Simulation summary

compound & symmetry & system & method & remark & result \\
\hline
tetragonal PbZnAg2Te4 & I-42m & - & PET-MAD-S 1.6 (machine-learned potential) & - & elastic stiffness c44 18.52 GPa; Poisson's ratio νH in the Hill approximation 0.372; speed of sound (longitudinal, polycrystalline) 3.024 km s⁻¹; transverse sound velocity vt of the polycrystalline aggregate 1.364 km s⁻¹; Debye temperature ΘD from the average sound velocity 142.7 K \\
monolayer MoSe2/NbN(100) interface & - & - & r2SCAN+rVV10 & - & vertical separation dz at the interface 2.89 angstrom; contact work function 3.13 eV; vacuum level with the sheet relative to that without it 1.03 eV \\
monoclinic RhCu2Br6 & C2/m & - & r2SCAN+U+rVV10 & - & saturation magnetization 0.054 T; spin polarization ratio at the Fermi level -100 % \\
rhombohedral ordered Ti0.2Zr0.8 & R-3m & - & MACE-MPA-0 (machine-learned potential) & - & lowest Γ-point phonon frequency excluding acoustic modes (imaginary reported as negative) -48.65 cm⁻¹ \\
La3CuO5 & R3m & - & r2SCAN meta-GGA & - & average volume per atom 17 Å3/atom \\
trigonal Zn2AcKH8 & P-3 & - & r2SCAN meta-GGA & - & effective mass of conduction electrons within the a–b plane 0.95 mₑ; electron effective mass along c 16 mₑ \\
trigonal Sc4Y2Te9 & P-3c1 & - & r2SCAN+rVV10 & - & bulk modulus K 52 GPa \\
LaAuZn & Pnma & on the lattice of CaAuZn & DFT (PBEsol) & - & near-Fermi-level density of states (DOS, window half-width ≈ 0.4 eV) 0.657 states/eV per atom \\
rhombohedral ordered Sn0.75Ge0.25Te & R3m & electrons in the conduction band & HSE06+SOC & - & peak thermoelectric power factor per relaxation time at 300 K 11 ×10¹⁰ W/(m K² s); peak thermoelectric power factor per relaxation time at 600 K 45 ×10¹⁰ W/(m K² s); peak thermoelectric power factor per relaxation time at 900 K 95 ×10¹⁰ W/(m K² s) \\
tetragonal ZnLa2BaS5 & I4/mcm & V_Ba & HSE06 hybrid DFT & - & ε(0/−2) − Ev 0.67 eV; Ec − ε(0/−2) 1.66 eV \\
tetragonal Zn5Pd4Ta & P4/mmm & - & r2SCAN meta-GGA & - & mean Ta Bader volume 17.0 Å3; mean Pd Bader volume 16.6 Å3; mean Zn Bader volume 11.9 Å3 \\
orthorhombic MnLa2Ge3 & Pmm2 & - & r2SCAN meta-GGA & - & principal component of the electric field gradient at the manganese site 5.86 ×10²¹ V/m²; η of the EFG at Mn 0.19; abs(CQ) for Mn 46.8 MHz; highest Mn NQR frequency 13.9 MHz \\
lambda-manganese dioxide & - & - & r2SCAN+U & - & maximum phonon frequency 680 cm⁻¹; maximum ωLO(Γ) 656 cm⁻¹; mean phonon frequency 445 cm⁻¹; Debye temperature from the mean phonon frequency 854 K; width of the largest phonon bandgap 0 cm⁻¹; zero-point energy 82.8 meV/atom \\
tetragonal RhIr6V & P4/mmm & W_V, substituted fraction x = 1/4 & r2SCAN+SOC & doubtful: it includes the strain energy of another functional's geometry & ΔE_sub 0.7 eV \\
Cu2MgSiTe3S & Cm & - & HSE06+SOC & - & Seebeck coefficient along the most conductive principal axis at 900 K without doping -87 uV/K; undoped Seebeck coefficient along the second-best conducting direction at 900 K -195 uV/K; Seebeck coeff. (intrinsic, 3rd most conductive direction, 900 K) -354 uV/K \\
orthorhombic RhPdO4 & Fdd2 & - & r2SCAN meta-GGA & - & g(EF) 0.19 per eV per atom \\